Calculated properties

| Formula | Symmetry | Theory | Result |
|---|---|---|---|
| ordered Mg0.8Cd0.2Se | R3m, #160 | DFT-PBEsol | elastic constant C13 33.96 GPa; elastic constant C33 77.30 GPa; elastic constant C44 13.07 GPa; VRH Poisson's ratio 0.360; polycrystalline longitudinal sound velocity 4.269 km/s; shear sound speed (polycrystalline) 1.996 km/s |
| SrGaAlSe4 | P4/nbm, #125 | DFT-PBEsol | elastic constant C13 17.38 GPa; elastic constant C33 93.11 GPa; elastic constant C44 19.96 GPa; VRH Poisson's ratio 0.245; polycrystalline longitudinal sound velocity 3.659 km/s; shear sound speed (polycrystalline) 2.126 km/s |
| MgCdZn3Te5 | R3m, #160 | DFT-PBEsol | elastic constant C13 28.31 GPa; elastic constant C33 82.26 GPa; elastic constant C44 14.18 GPa; VRH Poisson's ratio 0.325; polycrystalline longitudinal sound velocity 3.570 km/s; shear sound speed (polycrystalline) 1.819 km/s |
| dizirconium carbide (Zr2C) | P-3m1, #164 | DFT-r2SCAN | elastic constant C13 45.32 GPa; elastic constant C33 226.4 GPa; elastic constant C44 19.44 GPa; VRH Poisson's ratio 0.312 |